Computed values

## monoclinic Hf2TeO6 (#15)
DD-r2SCANH with spin-orbit coupling results
theoretical energy band gap: 4.2 eV

## NiSb3 (Im-3)
r²SCAN results
volume: 24 Å3/atom

## SrMg2Bi2 (P-3m1)
PBE results
theoretical energy band gap: 0.5 eV

## tetragonal VMnFe4Si2 (#141)
PBE results
ΔE_f: -0.4 eV/atom

## orthorhombic YBO3 (#63)
r²SCAN results
volume: 12 Å3/atom

## orthorhombic CuAsTe (#62)
r²SCAN results
volume: 25 Å3/atom

## Heusler Pd2MnSn, double counting: fixed, kelvin: 600
PBEsol+DMFT at 600 K with a fixed double counting, paramagnetic results
DMFT gap in the paramagnetic phase: 0.0 eV
effective mass enhancement from dynamical mean-field theory: 7.8
DMFT Sommerfeld coefficient C_el/T per formula unit: 89.6 mJ/(mol K²)
largest long-time local moment (z component, paramagnetic DMFT): 4.0 μ_B
largest unscreened (instantaneous) local moment along one axis within DMFT: 4.05 μ_B

## γ-TiAl
EAM (force field) results
remark: without LO-TO splitting
highest phonon wavenumber at q = 0 (without LO–TO splitting): 288 cm-1

## rhombohedral InSeBr (#160)
r2SCAN+rVV10 results
ΔE_f: -0.8 eV/atom

## SrCaMgIrO6 (P1)
r²SCAN results
theoretical minimum direct band gap: 0.70 eV

## Mn2Co4SnSb (P4/mmm)
r²SCAN results
density: 9.21 g/cm3
energy above the convex hull of competing phases: -15 meV atom⁻¹
cohesive energy per atom: 4.06 eV/atom
electronic density of states at the Fermi level N(E_F): 0.24 per eV per atom

## orthorhombic TlZn2GaTe4 (#40)
r²SCAN results
density: 5.97 g/cm3
energy above the convex hull of competing phases: 63 meV atom⁻¹
cohesive energy per atom: 2.57 eV/atom

## tetragonal Li2BeO2 (#122), (110)-oriented surface
r²SCAN results
surface energy γ: 1.1 J m⁻²

## monoclinic TiVS4 (#10), free-standing 2D crystal, 2 layers thick
PBE+D3(BJ) results
cleavage energy E_cl: 0.6 J m⁻²

## hexagonal Os (#194), biaxially strained by -1.6% in the (0001) plane
r²SCAN results
ρ_ph(300 K) in the ab plane: 7.093 μΩ cm
phonon-induced electrical resistivity in the c direction at 300 K: 5.549 μΩ cm
total EPC strength λ: 0.420
electron mean free path at 300 K: 9.140 nm
measured: unstrained Os (P63/mmc): electron–phonon coupling constant = 0.4; unstrained Os (hcp, P63/mmc): resistivity = 9.5 μΩ cm (273 K); unstrained Os (hexagonal, P63/mmc): resistivity = 9.5 μΩ cm (298 K)

## rhombohedral Mg2Ni3N (#166)
r²SCAN results
lowest zone-centre optic mode frequency (negative when imaginary): -304.5 cm-1

## monoclinic AcCl2F (#12)
optB86b-vdW results
volume: 23 Å3/atom

## rock salt SrS, biaxially strained by +0.75% in the (001) plane
PBEsol on HSE06 bands+SOC results
spherically averaged electron mobility μ_n (300 K): 52.93 cm²/(V s)
μ_n (∥ strain plane, avg., 300 K): 54.14 cm²/(V s)
cross-plane electron mobility (normal to the strained plane, 300 K): 50.51 cm²/(V s)

## L12 Ni3Ge (Pm-3m)
r²SCAN results
mean Fermi velocity ⟨v_F⟩: 1.506 10⁵ m/s

## monoclinic Cs3YH6 (#14)
PBE results
ΔE_f: -0.3 eV/atom

## monoclinic BiSbSeTe2 (#12), free-standing 2D crystal, layer number N = 1
HSE06@PBE results
theoretical smallest direct gap: 1.472 eV

## tetragonal ErFe2B2 (#139)
PBE results
remark: 4f moments left out
magnetic moment: 0.0 μB/atom

## orthorhombic Ca4Si3O9(OH)2 (#40)
r²SCAN results
d_h: 1.4 pC/N
minimum principal piezoelectric strain coefficient for a field along the polar axis: -1.6 pC/N
maximum shear-mode piezoelectric charge coefficient: 5.4 pC/N
largest squared coupling factor of the thickness-shear mode: 2.4 %

## tetragonal ThSbTe (#129)
r2SCAN+rVV10 results
volume: 30 Å3/atom